r2SCAN, harmonic, at constant volume run on CdGa2SiP4 [I-42m] finished: harmonic heat capacity at 298 K by r2SCAN = 172.0 J/(mol K)
r2SCAN, harmonic, at constant volume run on LiBa3Ti5Ta3O21 [Cmc21], element: Ti finished: harmonic heat capacity at 298 K by r2SCAN = 630 J/(mol K)
r2SCAN, harmonic, at constant volume run on TlGaTe2 (thallium gallium telluride) [I4/mcm], element: Tl finished: harmonic heat capacity at 298 K by r2SCAN = 97.2 J/(mol K)
r2SCAN, harmonic, at constant volume run on ScW2C3 [P63/mmc] finished: harmonic heat capacity at 298 K by r2SCAN = 105.6 J/(mol K)